Simulation summary

Calculations on Rb2Mg2Br3I3 in P-6m2, #187 with DFT-PBEsol yield a unit cell volume of 356.9 Å³, a number of formula units Z of 1 and a volume per atom of 35.69 Å³.

Calculations on Ti2CSi MAX phase with mBEEF yield a conventional cell volume (Z = 2) of 101.7 Å³ and a volume per atom of 12.71 Å³.

With DFT-r2SCAN, we obtain for La2Ni2Pd4B in I4/mmm, #139 a unit cell volume (Z = 2) of 297.5 Å³.

With DFT-PBEsol, we obtain for LaSnP2 in P4/mmm, #123 a cell volume (4 atoms) of 98.63 Å³.

Calculations on BaSrZr2O6 in Cmmm, #65 with DFT-PBE yield a cell volume (20 atoms) of 294.1 Å³.

Calculations on bismuth dioxide (BiO2) in Pna2_1, #33 with DFT-r2SCAN yield a unit-cell volume (24 atoms) of 355.4 Å³ and a volume per atom of 14.81 Å³.

Calculations on LiF in Fm-3m with DFT-PBEsol yield a conventional cell volume of 64.15 Å³, a number of atoms in the cell of 8 and a volume per atom of 8.019 Å³.

With PET-OMAD-S (machine-learned potential), we obtain for BaHg in R-3m, #166 a volume of the unit cell (hexagonal axes, 6 atoms) of 206.1 Å³ and a volume per atom of 34.35 Å³.